When SnVS$_{3}$ (space group Pnma, No. 62) (300 K) is calculated with r2SCAN+rVV10, the median group speed of heat-carrying modes in the direction of best heat conduction is 1.6 km/s and the median lifetime of phonons carrying heat along the best-conducting direction is 4.1 ps.
When Rb$_{2}$MgGeTe$_{4}$ (space group C2/c, No. 15) is calculated with r2SCAN+rVV10, the net magnetization is 0.00 μ_B/atom.
When MnRh$_{3}$In$_{2}$ (space group P$\bar{3}$m1, No. 164) is calculated with r2SCAN, the shear modulus G is 79.2 GPa, the tensile modulus is 206 GPa, the transverse contraction ratio is 0.30, the mass density is 10.5 g/cm3, the bulk modulus is 173 GPa and the Ranganathan–Ostoja-Starzewski anisotropy index is 0.34.
When ZrTiCu$_{2}$ (space group P4/mmm, No. 123) is calculated with r2SCAN, the Re(ε) at 633 nm is -2.3 and the imaginary dielectric function ε$_{2}$(633 nm) is 17.
When pyrochlore Pb$_{2}$Rh$_{2}$O$_{7}$ is calculated with r2SCAN, the convex hull distance ΔE$_{hull}$ is 0.0 meV atom⁻¹, the crystal binding energy relative to isolated atoms is 4.42 eV atom⁻¹, the mass density is 9.26 g/cm3 and the SOC-corrected formation energy is -1.062 eV atom⁻¹.
We ran r2SCAN+rVV10 on the MoSe$_{2}$(0001) (P6$_{3}$/mmc)/SnF$_{3}$(110) (Fm$\bar{3}$m) interface and found that its ideal work of separation is 0.20 J/m^2, its minimum atom–atom distance between film and substrate is 3.10 Å and its potential step due to the interface dipole is -0.09 eV.
When ZnInAlS$_{4}$ (space group I$\bar{4}$, No. 82) (300 K) is calculated with r2SCAN, the Λ$_{median}$ of heat-carrying phonons is 150 nm, the median group speed of heat-conducting phonon modes is 2.7 km/s and the median phonon lifetime (heat-carrying modes) is 48 ps.
We ran r2SCAN on Hf$_{3}$Pd$_{2}$Cu (space group P4/mmm, No. 123) and found that its mean atoms-in-molecules (AIM) basin volume for Hf is 14.6 Å3, its mean atoms-in-molecules (AIM) basin volume for Pd is 21.8 Å3 and its mean atoms-in-molecules (AIM) basin volume for Cu is 18.0 Å3.
When FeVF$_{5}$ (space group P4$_{2}$/mnm, No. 136) (transition: Néel) is calculated with HSE06 fit to orders, the Curie-Weiss temperature from HSE06 energy mapping is -48 K.
We ran r2SCAN on Ca$_{3}$Al (space group Pnma, No. 62) and found that its heat of formation is -0.14 eV atom⁻¹.
When MgZn4O5 (space group I-4m2) is calculated with PBEsol+U, the volume is 10.9 Å³/atom.
When Sr$_{5}$P$_{3}$F (space group P6$_{3}$/mcm, No. 193) is calculated with HSE06, the high-frequency dielectric constant ε$_{∞}$ is 6.78, the index of refraction (n) is 2.60, the birefringence is 0.110, the below-gap reflectance is 0.198 and the α$_{e}$ is 35.7 Å³ per formula unit.
When valence-band holes in Ge$_{3}$Si$_{2}$O(PO$_{4}$)$_{6}$ (space group P$\bar{3}$1c, No. 163) is calculated with r2SCAN+SOC (remark: The holes are so heavy that they may hop rather than move in bands, which the calculation assumes), the thermopower S with 1e+18 carriers/cm³ at room temperature is 731 μV K⁻¹, the thermopower S with 1e+19 carriers/cm³ at room temperature is 533 μV K⁻¹ and the thermopower S with 1e+20 carriers/cm³ at room temperature is 335 μV K⁻¹.
When ZnSn3 (space group I4/mmm) is calculated with PBEsol, the heat of formation is 0.09 eV atom⁻¹.
When LiSn2Cl5 (space group P1) (+2% biaxial strain in the (001) plane) is calculated with PBEsol, the maximum distance from Cl to its first-shell neighbors is 3.120 Å and the strain perpendicular to the (001) plane is -0.873 %.
When the CoZn$_{13}$/β-Ga$_{2}$O$_{3}$(001) contact is calculated with r2SCAN with HSE06 band edges (remark: this method failed its lab check), the Schottky barrier height for electrons is 0.86 eV and the Schottky barrier height for holes is 3.32 eV.